Calculated properties

At the r²SCAN level, C2 O12 P2 Sn4 in P21/c shows an effective hole mass 17° away from the [10−1] direction of 1.4 m_0, an effective hole mass parallel to b of 2.2 m_0 and a hole effective mass at 28° from the a* axis of 3.0 m_0.
At the r²SCAN+U+rVV10 level, Cl3 I1 W1 in C2/m shows a hole eff. mass (a direction) of 2.5 m_0, an effective hole mass parallel to b of 5.1 m_0 and a mh* (⊥ ab plane) of 49 m_0.
According to r²SCAN+rVV10, C4H7KO6 in Cc has a hole effective mass mh* at 4° from [001] of 5.0 m_0 and a hole effective mass at 4° from the a* axis of 22 m_0.
At the r²SCAN level, LaHfTa3O11 in C2 shows an effective mass of holes at 3° to the a-axis of 1.1 m_0, an effective hole mass parallel to b of 1.9 m_0 and a hole mass 3° off the ab-plane normal of 16 m_0.
According to r²SCAN+rVV10, Au1 Sc1 Sn1 Te3 in P21/m has an effective hole mass parallel to b of 0.18 m_0, an effective hole mass mh parallel to [10−1] of 0.29 m_0 and an effective hole mass 15° away from the [101] direction of 0.78 m_0.
According to r²SCAN+rVV10, Cl6 Li1 Rb1 Se1 in P312 has a basal-plane hole effective mass of 17 m_0 and a c-axis hole mass mh,c of 36 m_0.
According to r²SCAN, Ca1 Cs6 F8 in R-3 has a basal-plane hole effective mass of 18 m_0.
According to r²SCAN, Ba8 Nb4 O24 Ti3 in P3m1 has a basal-plane hole effective mass of 2.6 m_0.
At the r²SCAN+rVV10 level, C14H16N4O3 in P-1 shows an effective hole mass 10° away from the [111] direction of 10 m_0 and an effective hole mass 11° away from the [1−11] direction of 25 m_0.
At the r²SCAN level, Br1 Ca1 H1 O1 in P63mc shows a basal-plane hole effective mass of 1.6 m_0 and a c-axis hole mass mh,c of 6.3 m_0.
At the r²SCAN+rVV10 level, C11H12N4O7S in P1 shows an effective hole mass 5° away from the [110] direction of 35 m_0.
According to r²SCAN, Cr2 Mn1 Se4 in C2/m has a hole mass 9° off the ab-plane normal of 0.52 m_0, an effective hole mass parallel to b of 0.60 m_0 and an effective mass of holes at 9° to the a-axis of 1.9 m_0.
At the r²SCAN level, Ho2 O6 S1 in C2/c shows an effective hole mass parallel to b of 1.3 m_0 and a c-axis hole mass mh,c of 1.9 m_0.
According to r²SCAN, Cu2 Ge1 S3 in Fdd2 has a c-axis hole mass mh,c of 0.60 m_0, a hole eff. mass (a direction) of 0.79 m_0 and an effective hole mass parallel to b of 1.1 m_0.
According to r²SCAN+rVV10, Se1 Te4 Zn5 in P3m1 has a basal-plane hole effective mass of 0.56 m_0.
According to r²SCAN+rVV10, FrLiMgTe2 in I-4m2 has a basal-plane hole effective mass of 2.4 m_0 and a c-axis hole mass mh,c of 1.5 m_0.
According to r²SCAN, Ga1 In1 N2 in Pmc21 has a hole eff. mass (a direction) of 0.38 m_0, an effective hole mass parallel to b of 2.0 m_0 and a c-axis hole mass mh,c of 2.3 m_0.
At the r²SCAN+U level, Br5 Cs2 I1 U1 in I4mm shows a basal-plane hole effective mass of 6.0 m_0 and a c-axis hole mass mh,c of 4.1 m_0.
According to r²SCAN, Ba1 Cr1 Cu1 S3 in Cmcm has a hole eff. mass (a direction) of 0.42 m_0, a c-axis hole mass mh,c of 1.9 m_0 and an effective hole mass parallel to b of 5.1 m_0.
According to r²SCAN, Na3Sc2IrO6 in C2/m has an effective mass of holes at 5° to the a-axis of 3.8 m_0, an effective hole mass parallel to b of 4.3 m_0 and a hole mass 5° off the ab-plane normal of 5.3 m_0.
According to r²SCAN, Ce3 N6 Pu1 in P-1 has a hole effective mass at 2° from the b axis of 2.9 m_0, an effective hole mass 6° away from the [101] direction of 17 m_0 and an effective hole mass 4° away from the [10−1] direction of 31 m_0.
At the r²SCAN+U+rVV10 level, Cl2 Cr1 O2 Sc1 in Pmm2 shows an effective hole mass parallel to b of 0.50 m_0 and a hole eff. mass (a direction) of 4.5 m_0.
According to r²SCAN, B2 Cd1 O6 Pb1 in R-3 has a basal-plane hole effective mass of 1.4 m_0 and a c-axis hole mass mh,c of 2.8 m_0.
According to r²SCAN+rVV10, Ba1 Sn2 Te3 in P-3m1 has a basal-plane hole effective mass of 0.19 m_0 and a c-axis hole mass mh,c of 0.80 m_0.